DFT results

Task: estimate the r2SCAN result for orthorhombic ZrCoCuS4 (Imma).
Answer: elastic constant C11 170 GPa, elastic constant C12 56.6 GPa, elastic constant C13 71.5 GPa, elastic constant C22 168 GPa, elastic constant C23 77.6 GPa and elastic constant C33 134 GPa

Q: What does r²SCAN+SOC give for holes in hexagonal ScLuO3 (P6_3/mmc)?
A: The thermopower S with 1e+18 carriers/cm³ at 300 K is 579 μV K⁻¹, the thermopower S with 1e+19 carriers/cm³ at 300 K is 384 μV K⁻¹, the thermopower S with 1e+20 carriers/cm³ at 300 K is 214 μV K⁻¹ and the thermopower S with 1e+21 carriers/cm³ at 300 K is 109 μV K⁻¹.

Task: estimate the r2SCAN result for tetragonal Sn4Zn3AgLa2 (P-4m2).
Answer: plasma energy 4.15 eV, rms band velocity at the Fermi level 7.68 ×10⁵ m/s, ρ0λ product 27.0 ×10⁻¹⁶ Ω m², plasma frequency along the direction where it is lowest 1.59 eV, ħω_p (max) 4.95 eV and resistivity–mean free path product along the best axis 19.8 ×10⁻¹⁶ Ω m²

Q: What does HSE06 give for interstitial H next to interstitial H in zinc-blende GaP (F-43m)?
A: The M_tot (q = 0) is 0 μB.

Q: What does r²SCAN+U give for V6O7F5 (P1)?
A: The magnetic Curie temperature is 181 K, the mean-field estimate of the ordering temperature is 282 K, the Curie–Weiss θ is 249 K, the bandwidth of spin-wave excitations is 201 meV, the spin wave stiffness D is 111 meV Å² and the exchange stiffness A is 2.5 pJ/m.

Task: estimate the r²SCAN with HSE06 band edges result for Zn vacancy in α-Zn2V2O7 (C2/c) (in the growth that favours it most).
Answer: midgap formation energy 2.42 eV

Task: estimate the r²SCAN shifted to the HSE06 gap result for orthorhombic Bi2BrF5 (Immm).
Answer: long-wavelength refractive index 2.01, electronic part of the relative permittivity (εel) 4.04, RI at 589 nm 2.07, birefringence Δn at long wavelengths 0.268, birefringence (λ = 589 nm) 0.319 and Abbe number Vd 23

Task: estimate the r²SCAN+rVV10 result for monoclinic PbInBa2P (P2_1/m).
Answer: electronic density of states at the Fermi level N(EF) 0.027 per eV per atom